IrNV3 (Pm-3m)
functional: BEEF-vdW
cell volume V (Z = 1): 60.31 Å³

BePdSi (F-43m)
functional: r²SCAN
cell volume V: 169.9 Å³
number of atoms in the cell: 12

AsSc2Te (P63/mmc)
functional: r²SCAN
cell volume V: 182.6 Å³
number of formula units Z: 2
volume per atom: 22.83 Å³

AgCuPt2Rb2 (Pmmn)
functional: r²SCAN
cell volume V: 332.8 Å³
number of formula units Z: 2
volume per atom: 27.73 Å³

Al3Co3MoW (Pmm2)
functional: r²SCAN
cell volume V: 106.7 Å³
number of atoms in the cell: 8

boron subarsenide (R-3m)
functional: r²SCAN
cell volume V (hexagonal axes, Z = 6): 387.9 Å³
volume per atom: 9.236 Å³

cobalt disilicide (P-3m1)
functional: GGA-PBEsol
cell volume V: 35.81 Å³
number of atoms in the cell: 3

PbPtZr (F-43m)
functional: PET-OMAD-S (machine-learned potential)
cell volume V: 264.6 Å³
number of formula units Z: 4
volume per atom: 22.05 Å³

MoAs2Se (P-1)
functional: r²SCAN
cell volume V: 342.1 Å³
number of formula units Z: 4

Co4Fe5Pd (P4/mmm)
functional: EAM (force field)
remark: doubtful: it relaxed to a cell whose proportions differ from the given one's by over 8%
cell volume V: 117.0 Å³
number of atoms in the cell: 10

BI4Tl (I-42m)
functional: r²SCAN
cell volume V: 487.3 Å³
number of atoms in the cell: 12

O9Ti4Tl2 (P-1)
functional: r²SCAN+rVV10
cell volume V: 411.9 Å³
number of formula units Z: 2

C4H5NO3 (P212121)
functional: r²SCAN+D3(BJ)
cell volume V: 468.3 Å³
number of atoms in the cell: 52
volume per atom: 9.005 Å³

GaInSb2 (P3m1)
functional: SevenNet-l3i5 (machine-learned potential)
cell volume V: 133.0 Å³
number of atoms in the cell: 4

AgAlCu (P3m1)
functional: GGA-PBEsol
cell volume V: 43.82 Å³
number of atoms in the cell: 3

rock-salt ScN (Fm-3m)
functional: r²SCAN
cell volume V: 91.73 Å³
number of formula units Z: 4

GeSi (R3m)
functional: HSE06
cell volume V (hexagonal axes): 511.6 Å³
number of atoms in the cell: 24

CeMoO6Zr (P42nm)
functional: r²SCAN+U
cell volume V: 240.1 Å³
number of atoms in the cell: 18
volume per atom: 13.34 Å³

manganese telluride (Cmc21)
functional: GAM
cell volume V (8 atoms): 273.4 Å³

CrIr2Al8 (Immm)
functional: r²SCAN
cell volume V: 324.3 Å³
number of atoms in the cell: 22

La2NiPdZn (Imm2)
functional: GGA-PBEsol
cell volume V: 208.5 Å³
number of formula units Z: 2

Na3Ni3O8Sn (C2/m)
functional: r²SCAN+U
cell volume V: 332.1 Å³
number of formula units Z: 2

CNbSnV (P-6m2)
functional: SevenNet-l3i5 (machine-learned potential)
cell volume V (Z = 2): 117.8 Å³

Al2GaLuO6 (R3)
functional: GGA-PBEsol
cell volume V (hexagonal axes, 30 atoms): 297.2 Å³

Ga3Hf2N3V4 (C2/c)
functional: r²SCAN
cell volume V: 612.5 Å³
number of formula units Z: 4

Si8TiW3 (P4/mmm)
functional: GGA-PBEsol
cell volume V (Z = 1): 161.5 Å³

Al2PSb (P3m1)
functional: GGA-PBE
cell volume V: 100.9 Å³
number of formula units Z: 1
volume per atom: 25.24 Å³

Cu2InNi (P4/nmm)
functional: GGA-PBEsol
cell volume V: 105.5 Å³
number of formula units Z: 2
volume per atom: 13.19 Å³

Ruddlesden-Popper O4Sr2Zr (I4/mmm)
functional: r²SCAN0
cell volume V (14 atoms): 213.4 Å³

AsSe2 (C2/m)
functional: HSE06+D3
cell volume V (Z = 8): 602.0 Å³
volume per atom: 25.08 Å³

MoCu2Au2 (P-3m1)
functional: rev-vdW-DF2
cell volume V: 75.77 Å³
number of formula units Z: 1
volume per atom: 15.15 Å³

SnAt2 (C2/m)
functional: r²SCAN+rVV10
cell volume V (12 atoms): 515.4 Å³